Within rev-vdW-DF2, GaBS₂ in P3m1 is found to have a unit cell volume (4 atoms) of 69.48 Å³.

Within r2SCAN+rVV10, magnesium chloride (MgCl₂) in Pnnm is found to have a conventional cell volume (Z = 2) of 127.7 Å³.

Pt₈YLa₃ in R3m was studied in DFT (r2SCAN), where its cell volume (hexagonal axes) equals 706.3 Å³, its number of formula units Z equals 3 and its volume per atom equals 19.62 Å³.

Within DFT (PBEsol), La₈Te₃S₉ in C2 is found to have a unit cell volume of 1286 Å³ and a number of formula units Z of 2.

Within PET-OMAD-S (machine-learned potential), Be5Hf in P6/mmm is found to have a unit cell volume (Z = 1) of 60.33 Å³.

Within DFT (r2SCAN), rutile MgF2 in P42/mnm is found to have a unit cell volume (Z = 2) of 65.10 Å³.

BaCu2Ga in P63/mmc was studied in DFT (r2SCAN), where its volume of the conventional unit cell equals 179.8 Å³ and its number of formula units Z equals 2.

CuS₂TaO₇ in Cmcm was studied in rev-vdW-DF2, where its unit cell volume equals 578.1 Å³ and its number of formula units Z equals 4.

SrH₂CdO₂Cl₂ in P3m1 was studied in mBEEF, where its conventional cell volume (8 atoms) equals 138.9 Å³ and its volume per atom equals 17.37 Å³.

RbScSe₂O₆ in P6₃mc was studied in BLYP, where its unit cell volume equals 373.0 Å³ and its number of atoms in the cell equals 20.

Within DFT (r2SCAN), Na4MnH6 in Im-3m is found to have a unit-cell volume (Z = 2) of 296.6 Å³.

Within rev-vdW-DF2, 1T-tantalum disulfide is found to have a volume of the unit cell (Z = 1) of 57.51 Å³.

WSiS₄ in Pca2₁ was studied in HSE06+D3, where its unit-cell volume equals 528.0 Å³ and its number of atoms in the cell equals 24.

Pb₂Si₃O₈ in C2/m was studied in hybrid DFT (HSE06), where its unit-cell volume (26 atoms) equals 355.0 Å³.

Within DFT (r2SCAN), In₃AgCa₂ in Pmm2 is found to have a conventional cell volume of 154.9 Å³ and a number of atoms in the cell of 6.

Within DFT (PBEsol), Sn2CGe in Cm is found to have a unit cell volume of 352.1 Å³ and a number of formula units Z of 4.